Calculated properties

trigonal CoAu3Ta4 (P-3m1) | OFR2 | density of electronic states g(E) within roughly 0.2 eV on either side of the Fermi level 0.700 states/eV per atom
tetragonal Cu3AsTe4 (I-42m), sheared by +1.5% between the [110] and [001] axes | BEEF-vdW | density of electronic states g(E) within roughly 0.2 eV on either side of the Fermi level 0.376 states/eV per atom
rhombohedral Fe3Zn (R-3m) | LDA | density of electronic states g(E) within roughly 0.2 eV on either side of the Fermi level 1.290 states/eV per atom | ⟨vF⟩ 2.539 10⁵ m/s | maximum spin magnetic moment on a single atom 0.000 Bohr magnetons
orthorhombic Ta3Ru4Cu (Pmmm) | MN12-L | density of electronic states g(E) within roughly 0.2 eV on either side of the Fermi level 0.310 states/eV per atom
Sc4FeGa, (010) film, roughly 12 angstroms thick, using the ordered phase's crystallographic axes, outermost scandium atoms replaced by magnesium | r2SCAN | density of electronic states g(E) within roughly 0.2 eV on either side of the Fermi level 0.975 states/eV per atom
tetragonal TaCo6Cu (P4/mmm), +1% strain applied along the [001] axis | r2SCAN | density of electronic states g(E) within roughly 0.2 eV on either side of the Fermi level 0.677 states/eV per atom | electron spin polarization in an energy window around EF -84.38 % | maximum spin magnetic moment on a single atom 1.805 Bohr magnetons
monoclinic Ni8AgAu (P2/m) | LDA | density of electronic states g(E) within roughly 0.2 eV on either side of the Fermi level 1.628 states/eV per atom | electron spin polarization in an energy window around EF -75.66 % | maximum spin magnetic moment on a single atom 0.629 Bohr magnetons
tetragonal CaTiPt6 (P4/mmm) | PBEsol | density of electronic states g(E) within roughly 0.2 eV on either side of the Fermi level 0.684 states/eV per atom
trigonal Nb2V2CN3 (P3m1) | optPBE-vdW | density of electronic states g(E) within roughly 0.2 eV on either side of the Fermi level 0.549 states/eV per atom
MoMn2Al5 (I4/mmm) | PBEsol | density of electronic states g(E) within roughly 0.2 eV on either side of the Fermi level 0.600 states/eV per atom | electron spin polarization in an energy window around EF -8.53 % | maximum spin magnetic moment on a single atom 2.078 Bohr magnetons
orthorhombic PtAl3 (100) surface (Pnma), film 3.4 angstroms in thickness | LDA | density of electronic states g(E) within roughly 0.2 eV on either side of the Fermi level 0.456 states/eV per atom
Ba2CuP2 (Cmc21), +3% shear strain between [100] and [001] | PBEsol | density of electronic states g(E) within roughly 0.2 eV on either side of the Fermi level 0.617 states/eV per atom | strain-induced change in total energy 1.367 meV/atom | shear stress 0.507 GPa
trigonal NbPtSTe3 (P3m1) | rVV10 | density of electronic states g(E) within roughly 0.2 eV on either side of the Fermi level 0.821 states/eV per atom
Mn8N (Fm-3m) | LDA (VWN) (remark: doubtful: the result may owe much to the strain of another method's geometry) | density of electronic states g(E) within roughly 0.2 eV on either side of the Fermi level 1.795 states/eV per atom | electron spin polarization in an energy window around EF 17.54 % | maximum spin magnetic moment on a single atom 3.206 Bohr magnetons
Ta2W3Ru2 (R-3m) | optB88-vdW | density of electronic states g(E) within roughly 0.2 eV on either side of the Fermi level 0.850 states/eV per atom
monoclinic GeSiC (010) surface (Cm), film 9.9 angstroms in thickness | BEEF-vdW | density of electronic states g(E) within roughly 0.2 eV on either side of the Fermi level 0.178 states/eV per atom
Ti5MnRh4 (P4/mmm), (110) surface, 8.4 Å film | HSE06 | density of electronic states g(E) within roughly 0.2 eV on either side of the Fermi level 0.467 states/eV per atom
tetragonal Ti2Ag (I4/mmm) | PBEsol | density of electronic states g(E) within roughly 0.2 eV on either side of the Fermi level 0.729 states/eV per atom | ⟨vF⟩ 3.211 10⁵ m/s
monoclinic La2Mn2Al2C (C2/m) | PBEsol | density of electronic states g(E) within roughly 0.2 eV on either side of the Fermi level 0.900 states/eV per atom | electron spin polarization in an energy window around EF -42.91 % | maximum spin magnetic moment on a single atom 1.665 Bohr magnetons
trigonal TaPt2S2Se4 (P3m1), +2% strain applied along the [11-20] axis | MS-B86bl | density of electronic states g(E) within roughly 0.2 eV on either side of the Fermi level 0.255 states/eV per atom
tetragonal YAgCu (110) surface (I4mm), film 7.5 angstroms in thickness | HSE06 | density of electronic states g(E) within roughly 0.2 eV on either side of the Fermi level 0.410 states/eV per atom
tetragonal TaCr8 (I4/mmm), sheared by +3.38% between the [100] and [001] axes | LDA | density of electronic states g(E) within roughly 0.2 eV on either side of the Fermi level 0.643 states/eV per atom
cubic gallium (Ga) (Pa-3) | HSE06 (remark: doubtful) | density of electronic states g(E) within roughly 0.2 eV on either side of the Fermi level 0.355 states/eV per atom
tetragonal TiCo4Al3 (P4/mmm) | mBEEF | density of electronic states g(E) within roughly 0.2 eV on either side of the Fermi level 0.621 states/eV per atom
hexagonal Mn4HgGaC2 (P-6m2), ferromagnetic configuration | WC | density of electronic states g(E) within roughly 0.2 eV on either side of the Fermi level 0.539 states/eV per atom | electron spin polarization in an energy window around EF -20.34 % | maximum spin magnetic moment on a single atom 2.057 Bohr magnetons
orthorhombic Ti2MoAlN2 (Imm2), at 8 GPa | r2SCAN | density of electronic states g(E) within roughly 0.2 eV on either side of the Fermi level 0.622 states/eV per atom
hexagonal RhIn (P6_3/mmc), in the unit cell of PdIn | SCAN+rVV10 | density of electronic states g(E) within roughly 0.2 eV on either side of the Fermi level 0.942 states/eV per atom
monoclinic RhZn2Ga (P2_1/m), (001) in-plane biaxial strain of +1%, no out-of-plane cell relaxation | PBEsol | density of electronic states g(E) within roughly 0.2 eV on either side of the Fermi level 0.388 states/eV per atom | strain-induced change in total energy 2.342 meV/atom | mean in-plane stress σ∥ (positive = tensile) 3.085 GPa
cubic ZrSnNi4 (F-43m), at 2.5 GPa | HSE06 | density of electronic states g(E) within roughly 0.2 eV on either side of the Fermi level 0.715 states/eV per atom
tetragonal ZrIrCuZn (I-4m2) | vdW-DF-cx | density of electronic states g(E) within roughly 0.2 eV on either side of the Fermi level 0.571 states/eV per atom | ⟨vF⟩ 3.167 10⁵ m/s
monoclinic Si3C2 (Cm), +0.8% isotropic strain within the (001) plane | r2SCAN+D4 | density of electronic states g(E) within roughly 0.2 eV on either side of the Fermi level 0.136 states/eV per atom
PtAu (R-3m), on the lattice of PtPd | r2SCAN | density of electronic states g(E) within roughly 0.2 eV on either side of the Fermi level 0.523 states/eV per atom | ⟨vF⟩ 7.158 10⁵ m/s